| Formula | Space group | Case | measured | Functional | Result |
|---|---|---|---|---|---|
| K3LiIrO4 | C2/c | - | - | harmonic phonons (r²SCAN, with PBEsol+U's Born charges) | upper-to-lower edge frequency ratio of the lowest phonon band gap (r2SCAN, 1 if no gap) 1.15; ZPVE (r²SCAN) 53.0 meV per atom; lattice vibrational entropy (r2SCAN, T = 298 K) 241.2 J/(mol K); harmonic heat capacity at 298 K by r2SCAN 184.5 J/(mol K) |
| Cs3 F6 Y1 | Ia-3 | - | - | r²SCAN+rVV10, harmonic | upper-to-lower edge frequency ratio of the lowest phonon band gap (r2SCAN, 1 if no gap) 1.09; ZPVE (r²SCAN) 31.8 meV per atom; lattice vibrational entropy (r2SCAN, T = 298 K) 378 J/(mol K) |
| Ge4 Ni7 | Imm2 | - | - | r²SCAN, harmonic | upper-to-lower edge frequency ratio of the lowest phonon band gap (r2SCAN, 1 if no gap) 1; ZPVE (r²SCAN) 32.6 meV per atom; lattice vibrational entropy (r2SCAN, T = 298 K) 365 J/(mol K) |
| ZnAl4ON4 | R3m | - | - | r²SCAN, harmonic | upper-to-lower edge frequency ratio of the lowest phonon band gap (r2SCAN, 1 if no gap) 1.07; ZPVE (r²SCAN) 91.2 meV per atom; lattice vibrational entropy (r2SCAN, T = 298 K) 122 J/(mol K) |
| Pt3 Zr5 | P63/mcm | - | - | r²SCAN, harmonic | upper-to-lower edge frequency ratio of the lowest phonon band gap (r2SCAN, 1 if no gap) 1; ZPVE (r²SCAN) 22.0 meV per atom; lattice vibrational entropy (r2SCAN, T = 298 K) 334.4 J/(mol K) |
| MgZn2S3 | Cmc21 | - | - | r²SCAN+rVV10, harmonic | upper-to-lower edge frequency ratio of the lowest phonon band gap (r2SCAN, 1 if no gap) 1.16; ZPVE (r²SCAN) 42.1 meV per atom; lattice vibrational entropy (r2SCAN, T = 298 K) 168.0 J/(mol K) |
| Ca1 Cu2 H6 Na1 | Fm-3m | - | - | r²SCAN, harmonic | upper-to-lower edge frequency ratio of the lowest phonon band gap (r2SCAN, 1 if no gap) 2.17; ZPVE (r²SCAN) 112.9 meV per atom; lattice vibrational entropy (r2SCAN, T = 298 K) 144 J/(mol K) |
| half-Heusler NbCoSb | F-43m | - | - | r²SCAN, harmonic | upper-to-lower edge frequency ratio of the lowest phonon band gap (r2SCAN, 1 if no gap) 1; ZPVE (r²SCAN) 28.1 meV per atom; lattice vibrational entropy (r2SCAN, T = 298 K) 107.7 J/(mol K) |
| Ga1 N3 Sr3 | P63/m | - | - | r²SCAN, harmonic | upper-to-lower edge frequency ratio of the lowest phonon band gap (r2SCAN, 1 if no gap) 1.07; ZPVE (r²SCAN) 47.9 meV per atom; lattice vibrational entropy (r2SCAN, T = 298 K) 186.2 J/(mol K) |
| GeSe | Cmcm | - | GeSe (Pnma): standard entropy 78.2 J/(mol K) (298 K) | r²SCAN+D4, harmonic | upper-to-lower edge frequency ratio of the lowest phonon band gap (r2SCAN, 1 if no gap) 1; ZPVE (r²SCAN) 30.2 meV per atom; lattice vibrational entropy (r2SCAN, T = 298 K) 76.0 J/(mol K) |
| Li2LuYFe2H12 | I-42d | element: Li | - | r²SCAN, harmonic | upper-to-lower edge frequency ratio of the lowest phonon band gap (r2SCAN, 1 if no gap) 1.12; ZPVE (r²SCAN) 156.6 meV per atom; lattice vibrational entropy (r2SCAN, T = 298 K) 198 J/(mol K); Li phonon band center from r2SCAN 267 cm^-1; average force constant of the Li atoms from the r2SCAN meta-GGA 30 N/m; r2SCAN rms vibrational amplitude of Li per Cartesian direction at 0 K 0.0983 Å |
| C5A3 (Ca5Al6O14) | - | - | - | r²SCAN, harmonic | upper-to-lower edge frequency ratio of the lowest phonon band gap (r2SCAN, 1 if no gap) 1.07; ZPVE (r²SCAN) 77.9 meV per atom; lattice vibrational entropy (r2SCAN, T = 298 K) 412 J/(mol K) |
| As2 Ba2 Cl1 La1 | P-3m1 | - | - | r²SCAN, harmonic | upper-to-lower edge frequency ratio of the lowest phonon band gap (r2SCAN, 1 if no gap) 1; ZPVE (r²SCAN) 19.6 meV per atom; lattice vibrational entropy (r2SCAN, T = 298 K) 261.6 J/(mol K) |
| Sc9Co4Ga2Si | P4/mmm | - | - | r²SCAN, harmonic | upper-to-lower edge frequency ratio of the lowest phonon band gap (r2SCAN, 1 if no gap) 1; ZPVE (r²SCAN) 33.0 meV per atom; lattice vibrational entropy (r2SCAN, T = 298 K) 498 J/(mol K) |
| Hf2 Pd3 Zn1 | P4mm | - | - | r²SCAN, harmonic | upper-to-lower edge frequency ratio of the lowest phonon band gap (r2SCAN, 1 if no gap) 1; ZPVE (r²SCAN) 23.2 meV per atom; lattice vibrational entropy (r2SCAN, T = 298 K) 238.2 J/(mol K) |
| Mn2HgCd | P4/mmm | - | - | r²SCAN, harmonic | upper-to-lower edge frequency ratio of the lowest phonon band gap (r2SCAN, 1 if no gap) 1.24; ZPVE (r²SCAN) 21.6 meV per atom; lattice vibrational entropy (r2SCAN, T = 298 K) 171.2 J/(mol K) |